Calculated properties

trigonal ordered Ge0.25Si0.75 in P3m1, (0001) biaxial strain, ε = -2% by DFT (PBEsol) → Hill shear modulus 60.23 GPa, Young's modulus E in the Hill approximation 150.5 GPa, elastic tensor component C11 194.5 GPa, elastic tensor component C12 61.97 GPa, elastic tensor component C13 42.64 GPa